Calculated properties

At the rev-vdW-DF2 level, AsSCl (P63mc) shows a directional harmonic mean hole mass ⟨1/m_h*⟩⁻¹ of 0.990 m₀, a Voigt–Reuss–Hill shear modulus of 16.27 GPa, a VRH Young's modulus of 41.17 GPa, an elastic modulus C11 of 83.94 GPa and an elastic modulus C12 of 30.89 GPa. According to r2SCAN with HSE06 band edges, a native Zn interstitial in ZnBaP2O7 (P-1) (at the allowed chemical potentials that minimize its formation energy) (remark: further charges may be stable) has a charge-state +2 formation energy (E_F at the VB maximum) of -4.01 eV and a charge-state 0 formation energy (E_F at the VB maximum) of 3.77 eV. At the r2SCAN meta-GGA level, PrLaO2Te (I4mm) shows an average volume per atom of 22.2 Å³/atom. According to r2SCAN+rVV10 with HSE06 band edges, a SbI3/BiOBr heterobilayer has a conduction band offset (SbI3 relative to BiOBr) of 0.820 eV. According to r2SCAN meta-GGA, the Mg2CaP2 (10-11) surface (P-3m1) has a surface energy per unit area of 0.67 J/m^2. At the r2SCAN + SOC level, holes in C6H10CdCl4N2 (P21/c) shows a (S²σ/τ)_max at T = 300 K subject to abs(S) ≥ 100 μV/K of 6.8 ×10¹⁰ W/(m K² s). According to r2SCAN+rVV10, SbNS2F6 (C2/m) has a N quadrupolar coupling magnitude of 0.300 MHz, a highest-frequency N NQR line of 0.235 MHz, an EFG V_zz (S) of 15.4 ×10²¹ V/m², a η_Q(S) of 0.00, a S quadrupolar coupling magnitude of 25.9 MHz and a highest-frequency S NQR line of 12.9 MHz. At the r2SCAN+rVV10 level, C24H32CuN4O6 (P-1) shows a bulk modulus B of 16 GPa. At the r2SCAN meta-GGA level, In3Au3Cu2Pd (P-62m) shows a R(450 nm) of 60 %, a R(550 nm) of 60 %, a R(633 nm) of 77 % and a R(650 nm) of 78 %. At the r2SCAN+rVV10 level, C2H2BNF4 (P21) shows an average Bader volume per C atom of 7.6 Å³, an average Bader volume per H atom of 5.2 Å³, an average Bader volume per B atom of 1.1 Å³, an average Bader volume per N atom of 16.9 Å³ and an average Bader volume per F atom of 15.4 Å³. At the r2SCAN meta-GGA level, MnPd2Ag (P4/mmm) shows a G-modulus of 44.5 GPa, an E of 120 GPa, a Poisson coefficient of 0.35, a crystal density of 10.1 g cm⁻³, an inverse volume compressibility of 137 GPa and an elastic anisotropy index Aᵁ of 1.9. At the r2SCAN meta-GGA level, AlRh6Mg5 (Immm) shows an EFG V_zz (Al) of 0.20 ×10²¹ V/m², a η_Q(Al) of 0.36, an Al quadrupolar coupling magnitude of 0.702 MHz and a highest-frequency Al NQR line of 0.206 MHz.